Simulation summary

1. hexagonal NaCl (P6_3/mmc): OFR2 cell volume V 102.6 Å³, number of formula units Z 2, volume per atom 25.64 Å³